* rock-salt BaO [Fm-3m]: MS2 unit cell volume 169.0 Å³, number of formula units Z 4
* monoclinic rubidium bichromate (Rb2Cr2O7) [C2/c, No. 15]: r²SCAN volume of the conventional unit cell 781.4 Å³, number of formula units Z 4
* tetragonal corrosive sublimate (HgCl2) [I-42d, No. 122]: PBE unit-cell volume (12 atoms) 440.0 Å³
* monoclinic Ga6N5P [Cm, No. 8]: PBEsol cell volume V (Z = 2) 302.6 Å³, volume per atom 12.61 Å³